First-principles data

| formula | space group | theory | result |
|---|---|---|---|
| Co2SiGe3 | Pn-3m | PET-OMAD-S (machine-learned potential) | unit cell volume 166.9 Å³; number of formula units Z 2 |
| NiCuAl | F-43m | PBE | volume of the unit cell (Z = 4) 173.1 Å³; volume per atom 14.42 Å³ |
| CoCu2Al | R-3m | PBE | unit-cell volume (hexagonal axes, Z = 3) 150.2 Å³; volume per atom 12.51 Å³ |
| Sc2CuAgO4 | P-6m2 | MACE-MPA-0 (machine-learned potential) | volume of the conventional unit cell 109.6 Å³; number of formula units Z 1; volume per atom 13.70 Å³ |